## strontium zinc oxide (Pnma, No. 62)
r2SCAN results
lattice thermal conductivity along the a axis at 300 K from the Boltzmann transport equation with r2SCAN: 5.28 W m-1 K-1
κph(300 K) parallel to b from the Peierls–Boltzmann equation at the r²SCAN level: 6.50 W m-1 K-1
κL along c at 300 K (r2SCAN-BTE): 3.90 W m-1 K-1
phonon mean free path at which the normalized cumulative κL reaches 0.5 (BTE with r2SCAN, T = 300 K): 24.9 nm
lattice contribution to the thermal conductivity at 300 K (directional average, single isotope per element, r2SCAN + BTE): 5.28 W m-1 K-1
4-phonon to total scattering rate ratio for heat-carrying modes (phonon BTE, r2SCAN, 300 K): 5.6 %

## ordered Mg0.5Hg0.5Se (Pmn21, No. 31)
r2SCAN results
lattice thermal conductivity along the a axis at 300 K from the Boltzmann transport equation with r2SCAN: 1.17 W m-1 K-1
κph(300 K) parallel to b from the Peierls–Boltzmann equation at the r²SCAN level: 0.50 W m-1 K-1
κL along c at 300 K (r2SCAN-BTE): 0.81 W m-1 K-1
phonon mean free path at which the normalized cumulative κL reaches 0.5 (BTE with r2SCAN, T = 300 K): 8.5 nm
lattice contribution to the thermal conductivity at 300 K (directional average, single isotope per element, r2SCAN + BTE): 0.84 W m-1 K-1
4-phonon to total scattering rate ratio for heat-carrying modes (phonon BTE, r2SCAN, 300 K): 36.0 %

## alpha-boron oxide (P3121, No. 152)
r2SCAN results
lattice thermal conductivity along the a axis at 300 K from the Boltzmann transport equation with r2SCAN: 10.91 W m-1 K-1
κph(300 K) parallel to b from the Peierls–Boltzmann equation at the r²SCAN level: 10.91 W m-1 K-1
κL along c at 300 K (r2SCAN-BTE): 4.97 W m-1 K-1
phonon mean free path at which the normalized cumulative κL reaches 0.5 (BTE with r2SCAN, T = 300 K): 13.9 nm
lattice contribution to the thermal conductivity at 300 K (directional average, single isotope per element, r2SCAN + BTE): 9.25 W m-1 K-1
4-phonon to total scattering rate ratio for heat-carrying modes (phonon BTE, r2SCAN, 300 K): 13.3 %
experiment: B2O3 (amorphous): thermal conductivity = 0.52 W/(m K) (298 K, hot-wire), thermal conductivity = 0.58 W/(m K) (300 K)

## ordered Mg0.2Zn0.8Se (P3m1, No. 156)
r2SCAN results
lattice thermal conductivity along the a axis at 300 K from the Boltzmann transport equation with r2SCAN: 13.64 W m-1 K-1
κph(300 K) parallel to b from the Peierls–Boltzmann equation at the r²SCAN level: 13.64 W m-1 K-1
κL along c at 300 K (r2SCAN-BTE): 8.85 W m-1 K-1
phonon mean free path at which the normalized cumulative κL reaches 0.5 (BTE with r2SCAN, T = 300 K): 83.9 nm
lattice contribution to the thermal conductivity at 300 K (directional average, single isotope per element, r2SCAN + BTE): 12.77 W m-1 K-1
4-phonon to total scattering rate ratio for heat-carrying modes (phonon BTE, r2SCAN, 300 K): 14.6 %

## BaMn2Sb2 (I4/mmm, No. 139)
r2SCAN results
remark: without scattering by spins
lattice thermal conductivity along the a axis at 300 K from the Boltzmann transport equation with r2SCAN: 2.64 W m-1 K-1
κph(300 K) parallel to b from the Peierls–Boltzmann equation at the r²SCAN level: 2.64 W m-1 K-1
κL along c at 300 K (r2SCAN-BTE): 1.31 W m-1 K-1
lattice contribution to the thermal conductivity at 300 K (directional average, single isotope per element, r2SCAN + BTE): 2.20 W m-1 K-1
largest principal value of the r2SCAN BTE lattice thermal conductivity tensor at 300 K: 2.64 W m-1 K-1

## HP-clinoenstatite magnesium metasilicate
r2SCAN results
lattice thermal conductivity along the a axis at 300 K from the Boltzmann transport equation with r2SCAN: 10.29 W m-1 K-1
κph(300 K) parallel to b from the Peierls–Boltzmann equation at the r²SCAN level: 9.56 W m-1 K-1
κL along c at 300 K (r2SCAN-BTE): 16.32 W m-1 K-1
phonon mean free path at which the normalized cumulative κL reaches 0.5 (BTE with r2SCAN, T = 300 K): 34.6 nm
lattice contribution to the thermal conductivity at 300 K (directional average, single isotope per element, r2SCAN + BTE): 12.77 W m-1 K-1
4-phonon to total scattering rate ratio for heat-carrying modes (phonon BTE, r2SCAN, 300 K): 6.0 %
experiment: MgSiO3 (enstatite, Pbca): thermal conductivity = 4.34 W/(m K) (293 K), thermal conductivity = 4.47 W/(m K) (293 K)

## ordered Y2Se0.5S2.5 (C2/m, No. 12)
r2SCAN results
lattice thermal conductivity along the a axis at 300 K from the Boltzmann transport equation with r2SCAN: 3.44 W m-1 K-1
κph(300 K) parallel to b from the Peierls–Boltzmann equation at the r²SCAN level: 6.61 W m-1 K-1
κL along c at 300 K (r2SCAN-BTE): 1.97 W m-1 K-1
phonon mean free path at which the normalized cumulative κL reaches 0.5 (BTE with r2SCAN, T = 300 K): 23.8 nm
lattice contribution to the thermal conductivity at 300 K (directional average, single isotope per element, r2SCAN + BTE): 3.90 W m-1 K-1
4-phonon to total scattering rate ratio for heat-carrying modes (phonon BTE, r2SCAN, 300 K): 6.0 %

## Al2SiO5 (I41/amd, No. 141)
r2SCAN results
lattice thermal conductivity along the a axis at 300 K from the Boltzmann transport equation with r2SCAN: 23.87 W m-1 K-1
κph(300 K) parallel to b from the Peierls–Boltzmann equation at the r²SCAN level: 23.87 W m-1 K-1
κL along c at 300 K (r2SCAN-BTE): 9.67 W m-1 K-1
phonon mean free path at which the normalized cumulative κL reaches 0.5 (BTE with r2SCAN, T = 300 K): 29.9 nm
lattice contribution to the thermal conductivity at 300 K (directional average, single isotope per element, r2SCAN + BTE): 19.17 W m-1 K-1
4-phonon to total scattering rate ratio for heat-carrying modes (phonon BTE, r2SCAN, 300 K): 6.8 %
experiment: Al2SiO5 (sillimanite, Pnma): thermal conductivity = 9.092 W/(m K) (298 K), thermal conductivity = 9.1 W/(m K) (293 K)